Computed values

W6Co6Si in R-3m, rhombohedral | r²SCAN | unit cell volume (hexagonal axes, 39 atoms): 489.5 Å³
Nb3VMo2Si4 in Amm2, orthorhombic | HISS | unit cell volume (20 atoms): 290.9 Å³
La2NdGa3Al2O12 in I41/acd, tetragonal | r²SCAN | unit cell volume: 1949 Å³ | number of atoms in the cell: 160
CsTh2P3 in P-3m1 | r²SCAN+rVV10 | unit cell volume (Z = 1): 183.9 Å³
LaHfSbO6 in P312, trigonal | r²SCAN | unit cell volume: 129.9 Å³ | number of formula units Z: 1
RbCu4S3 in P4/mmm | r²SCAN | unit cell volume (8 atoms): 143.6 Å³ | volume per atom: 17.95 Å³
CeIr3B in Pm-3m, cubic | MACE-MPA-0 (machine-learned potential) | unit cell volume: 77.59 Å³ | number of atoms in the cell: 5
CuHgZrI6 in Cm | r²SCAN+rVV10 | unit cell volume: 670.9 Å³ | number of formula units Z: 2
FeGaRh2O6 in R3, rhombohedral | r²SCAN+U | unit cell volume (hexagonal axes): 308.4 Å³ | number of atoms in the cell: 30 | volume per atom: 10.28 Å³
SrCdCr2O8 in I-4m2, tetragonal | PET-MAD-S 1.6 (machine-learned potential) | unit cell volume (Z = 2): 340.6 Å³
KTmMgBr6 in P-31c, trigonal | r²SCAN+rVV10 | unit cell volume (18 atoms): 590.8 Å³ | volume per atom: 32.82 Å³
Li4FeP2 in Immm, orthorhombic | LDA | unit cell volume: 268.5 Å³ | number of atoms in the cell: 14 | volume per atom: 19.18 Å³